According to r2SCAN+U+rVV10, Cl3CrCs (C2/c) has a bulk modulus of 19 GPa.
At the r²SCAN level, EuRh2Si2 (I4/mmm) shows a bulk modulus of 123 GPa.
According to r²SCAN, Al9Ca2La (R-3m) has a bulk modulus of 68 GPa.
According to r²SCAN, Al6TaTi (P4/mmm) has a bulk modulus of 129 GPa.
At the r²SCAN level, ScAu2 (I4/mmm) shows a bulk modulus of 132 GPa.
According to r²SCAN, Mn5Si3 (I4/mcm) has a bulk modulus of 119 GPa.
According to r²SCAN, C3Nb2Zr2 (C2/m) has a bulk modulus of 206 GPa.
According to r2SCAN+U, CrMgO3 (P-1) has a bulk modulus of 178 GPa.